Simulation summary

Lu2O6Pu [Immm, #71] was studied in r²SCAN+U, where its energy above the convex hull equals 63 meV per atom and its mass density equals 10.6 g/cm3. Within r²SCAN+rVV10, C16H18ClNO [P-1] is found to have an energy above the convex hull of 181 meV per atom, a crystal binding energy relative to isolated atoms of 4.84 eV per atom and a mass density of 1.40 g/cm3. Within DFT-r2SCAN, AuKNa2O2 [Pnnm, #58] is found to have an energy above the convex hull of 0.0 meV per atom, a crystal binding energy relative to isolated atoms of 3.23 eV per atom, a mass density of 4.86 g/cm3 and a formation energy E_f calculated with spin–orbit coupling (SOC) of -1.211 eV per atom. Within DFT-r2SCAN, Hf2LiN4Pr [Cmcm, #63] (remark: 4f levels left out) is found to have an energy above the convex hull of 0.0 meV per atom, a mass density of 9.57 g/cm3 and a formation energy E_f calculated with spin–orbit coupling (SOC) of -1.702 eV per atom. CaCdCoF6 [P-31c, #163] was studied in r²SCAN+U, where its energy above the convex hull equals 71 meV per atom and its mass density equals 4.35 g/cm3. Within DFT-r2SCAN, Ra2InNbO6 [Fm-3m] is found to have an energy above the convex hull of 0.0 meV per atom, a crystal binding energy relative to isolated atoms of 5.70 eV per atom, a mass density of 8.48 g/cm3 and a formation energy E_f calculated with spin–orbit coupling (SOC) of -2.822 eV per atom. Within r²SCAN+rVV10, C18H14ClN3 [P-1, #2] is found to have an energy above the convex hull of 230 meV per atom, a crystal binding energy relative to isolated atoms of 5.20 eV per atom and a mass density of 1.39 g/cm3. HgO8RuS2 [P-1, #2] was studied in DFT-r2SCAN, where its energy above the convex hull equals 74 meV per atom, its crystal binding energy relative to isolated atoms equals 4.04 eV per atom, its mass density equals 4.94 g/cm3 and its formation energy E_f calculated with spin–orbit coupling (SOC) equals -1.079 eV per atom. Within DFT-r2SCAN, Na2TiOS2 [P21/c] is found to have an energy above the convex hull of 0.0 meV per atom, a crystal binding energy relative to isolated atoms of 4.54 eV per atom and a mass density of 2.35 g/cm3. Ba3H12Rh2 [P-3m1, #164] was studied in DFT-r2SCAN, where its energy above the convex hull equals 0.0 meV per atom, its crystal binding energy relative to isolated atoms equals 3.25 eV per atom and its mass density equals 4.55 g/cm3. Br5Cu2Pt [P1, #1] was studied in r²SCAN+rVV10, where its energy above the convex hull equals 67 meV per atom, its crystal binding energy relative to isolated atoms equals 3.03 eV per atom and its mass density equals 6.02 g/cm3. Ce5LiS8 [I-4, #82] was studied in DFT-r2SCAN, where its energy above the convex hull equals 15 meV per atom, its crystal binding energy relative to isolated atoms equals 5.53 eV per atom and its mass density equals 4.99 g/cm3. KCoC4O4 [C2/c] was studied in DFT-r2SCAN, where its energy above the convex hull equals 272 meV per atom, its crystal binding energy relative to isolated atoms equals 5.62 eV per atom and its mass density equals 1.99 g/cm3. Within DFT-r2SCAN, O6OsTaTl [Cm, #8] is found to have an energy above the convex hull of 37 meV per atom, a crystal binding energy relative to isolated atoms of 5.75 eV per atom, a mass density of 8.12 g/cm3 and a formation energy E_f calculated with spin–orbit coupling (SOC) of -1.822 eV per atom. Within DFT-r2SCAN, CsKO3Se [P-3m1, #164] is found to have an energy above the convex hull of 0.0 meV per atom, a crystal binding energy relative to isolated atoms of 3.71 eV per atom and a mass density of 3.92 g/cm3. nickel(II) stannate (NiSnO3) [R-3, #148] was studied in r²SCAN+U, where its energy above the convex hull equals 52 meV per atom, its mass density equals 6.71 g/cm3 and its formation energy E_f calculated with spin–orbit coupling (SOC) equals -1.617 eV per atom.